Calculated properties

According to HSE03, Cd2ZnSSe2 (P3m1) has a volume of the conventional unit cell (Z = 1) of 155.3 Å³.